Simulation summary

Task: estimate the r2SCAN+rVV10 result for triclinic CH4O2Se in P-1.
Answer: unit cell volume (Z = 2) 163.7 Å³